First-principles data

## RbSrNpCl6 in P-31c
r2SCAN+U results
Np-projected spin moment magnitude from a calculation with spin-orbit coupling: 3.58 μB
total spin moment (SOC included): 3.88 μB per formula unit

## RaLa2Fe2O7 in I4/mmm
r2SCAN+U results
Fe-projected spin moment magnitude from a calculation with spin-orbit coupling: 3.89 μB

## TlCeGeS4 in P-1
r2SCAN+rVV10 results
Ce-projected spin moment magnitude from a calculation with spin-orbit coupling: 0.98 μB
total spin moment (SOC included): 0.99 μB per formula unit

## monoclinic CrUI₆ in C2/m, monoclinic
r2SCAN+U+rVV10 results
Cr-projected spin moment magnitude from a calculation with spin-orbit coupling: 3.71 μB
U-projected spin moment magnitude from a calculation with spin-orbit coupling: 2.06 μB
total spin moment (SOC included): 5.93 μB per formula unit

## tetragonal W₂MnNi₉ in P4/mmm, tetragonal
DFT (r2SCAN) results
W-projected spin moment magnitude from a calculation with spin-orbit coupling: 0.27 μB
Mn-projected spin moment magnitude from a calculation with spin-orbit coupling: 3.81 μB
total spin moment (SOC included): 6.83 μB per formula unit

## monoclinic TlPuO₄ in P2₁/c, monoclinic
r2SCAN+U results
Pu-projected spin moment magnitude from a calculation with spin-orbit coupling: 0.93 μB

## rhombohedral RaPuCl₆ in R3̄, rhombohedral
r2SCAN+U results
Pu-projected spin moment magnitude from a calculation with spin-orbit coupling: 3.68 μB
total spin moment (SOC included): 3.84 μB per formula unit

## monoclinic Y₂TiTe₄ in C2/m, monoclinic
r2SCAN+rVV10 results
Ti-projected spin moment magnitude from a calculation with spin-orbit coupling: 1.39 μB